According to PBEsol, O2Sn in Ibam has a unit-cell volume (36 atoms) of 614.4 Å³ and a volume per atom of 17.07 Å³.
According to r2SCAN, VReCl6 in P-31m has a unit cell volume of 207.3 Å³ and a number of atoms in the cell of 8.